- xenotime YPO4: PW91 cell volume V (Z = 4) 292.6 Å³, volume per atom 12.19 Å³
- VZrGe2 (P4/mmm, #123): LDA conventional cell volume (4 atoms) 69.53 Å³
- Ni2ZrSi2 (I4/mmm, #139): AM05 conventional cell volume (Z = 2) 133.7 Å³
- RhPt3 (Pmmn): HSEsol unit cell volume (Z = 2) 116.2 Å³